- Al5AsSb4 (space group R3m), +3% uniaxial strain along [1-100]: hybrid DFT (HSE06) strain averaged over the two transverse directions -0.697 %
- vanadium(II) selenide (space group P63/mmc, #194), +0.8% [1-100] uniaxial strain: DFT (r2SCAN) (remark: not the ground state) strain averaged over the two transverse directions -0.232 %